{"formula": "orthorhombic rubidium cadmium chloride (RbCdCl3)", "sg": "Pnma", "case": "cadmium monovacancy (V_Cd), in the growth environment that most promotes this defect", "xc": "r²SCAN+rVV10 with HSE06 band edges", "formation energy with Fermi level at valence band top (charge +2) [eV]": 1.81, "formation energy with Fermi level at valence band top (charge +1) [eV]": 2.38, "formation energy with Fermi level at valence band top (charge 0) [eV]": 3.04, "formation energy with Fermi level at valence band top (charge -1) [eV]": 4.14, "formation energy with Fermi level at valence band top (charge -2) [eV]": 6.92}
{"formula": "tetragonal erbium phosphate (ErPO4)", "sg": "I4_1/amd", "case": "sulfur atom occupying an oxygen lattice site (S_O), in the growth environment that most promotes this defect", "xc": "r²SCAN with HSE06 band edges", "remark": "further charges may be stable", "formation energy with Fermi level at valence band top (charge -2) [eV]": 14.59}
{"formula": "monoclinic Li4SnSiO6", "sg": "C2", "xc": "r2SCAN", "field gradient Vzz (Sn) [×10²¹ V/m²]": 5.77, "field gradient's asymmetry (Sn)": 0.05, "field gradient Vzz (Si) [×10²¹ V/m²]": -0.44, "field gradient's asymmetry (Si)": 0.18}
{"formula": "orthorhombic Pd6Au5As", "sg": "Immm", "xc": "r2SCAN", "mean Bader charge (Pd) [e]": 0.05, "mean Bader charge (Au) [e]": -0.12, "mean Bader charge (As) [e]": 0.30}